Calculated properties

formula & space group & functional & result \\
\hline
NiGe2 & Fm-3m & DFT-LDA & unit cell volume (12 atoms) 177.0 Å³ \\
Fe$_7$Ni$_8$Si$_8$ & No. 216 & r²SCAN & unit cell volume 1254 Å³; number of atoms in the cell 92 \\
ZrSn$_3$Se$_8$ & No. 164 & rev-vdW-DF2 & unit cell volume 312.7 Å³; number of formula units Z 1 \\
CuAgB2C8N8 & F-43m & SevenNet-l3i5 (machine-learned potential) & unit cell volume (Z = 4) 1397 Å³ \\
NiZn2Al & P63/mmc & PET-OMat-S (machine-learned potential) & unit cell volume (Z = 2) 112.3 Å³; volume per atom 14.04 Å³ \\
Mg(ClO$_2$)$_2$ & No. 4 & r²SCAN+rVV10 & unit cell volume (Z = 2) 198.0 Å³ \\
Ta$_2$CuAl & No. 139 & r²SCAN & unit cell volume 125.0 Å³; number of formula units Z 2 \\
CaSnF$_6$ & No. 225 & DFT-LDA & unit cell volume (32 atoms) 572.4 Å³; volume per atom 17.89 Å³ \\
WTi$_3$N$_4$ & No. 156 & MS0 & unit cell volume (Z = 1) 96.72 Å³; volume per atom 12.09 Å³ \\
LaRu$_3$Si$_2$ & No. 191 & r²SCAN & unit cell volume 100.0 Å³; number of atoms in the cell 6 \\
Ba$_2$Pd$_2$GaAl & No. 72 & r²SCAN+rVV10 & unit cell volume 643.2 Å³; number of formula units Z 4 \\
CuCo$_5$S$_8$ & No. 216 & PET-OMat-S (machine-learned potential) & unit cell volume (56 atoms) 827.2 Å³; volume per atom 14.77 Å³ \\
DyTa$_7$O$_{19}$ & No. 188 & r²SCAN & unit cell volume 664.2 Å³; number of formula units Z 2 \\
ZrTe2 & P-3m1 & PBE+D3(BJ) & unit cell volume (Z = 1) 85.08 Å³; volume per atom 28.36 Å³ \\
Lu$_2$Pt$_2$Ga & No. 12 & r²SCAN+SOC & unit cell volume (10 atoms) 195.8 Å³ \\
SnCSi$_{10}$ & No. 6 & GFN1-xTB (tight binding) & unit cell volume (Z = 1) 243.9 Å³ \\